DFT (r2SCAN) run on alpha-AlF3 (R-3c) finished: direction-averaged optical dielectric constant = 1.929, mean long-wavelength refractive index = 1.389, double refraction (n_e − n_o) = 0.001 [expt.: refractive index 1.376]
r2SCAN+D3(BJ)-ATM run on Li7TaO6 (R3, No. 146) finished: direction-averaged optical dielectric constant = 3.236, mean long-wavelength refractive index = 1.799, double refraction (n_e − n_o) = 0.039
N12 run on Rb2I2BrCl (Cm, No. 8), superlattice with 1/1 periodicity finished: direction-averaged optical dielectric constant = 3.188, mean long-wavelength refractive index = 1.786
r2SCAN+D3(BJ) run on MgSnP2O8 (C2/m, No. 12) finished: direction-averaged optical dielectric constant = 2.887, mean long-wavelength refractive index = 1.699
r2SCAN+D3(BJ)-ATM run on CdHgC4N4Se2S2 (C2, No. 5) finished: direction-averaged optical dielectric constant = 3.491, mean long-wavelength refractive index = 1.869
DFT (PBEsol) run on Ca3Zn3BiAs2H3 (R3, No. 146), lattice fixed to that of Ca3Zn3BiSb2H3 (remark: doubtful) finished: direction-averaged optical dielectric constant = 13.00, mean long-wavelength refractive index = 3.606
GAM run on BaSr2Y4O9 (R3) finished: direction-averaged optical dielectric constant = 3.897, mean long-wavelength refractive index = 1.974, double refraction (n_e − n_o) = 0.016
DFT (PBEsol) run on K5LiO2Po (P4/mmm) (remark: doubtful) finished: direction-averaged optical dielectric constant = 3.696, mean long-wavelength refractive index = 1.922